First-principles data

Compound & System & Functional & Surface ionisation energy [eV] \\
\hline
monoclinic NiP$_2$(20-1) & terminated by P over Ni, from the bulk band edges & DFT-HSE06 & 5.7 \\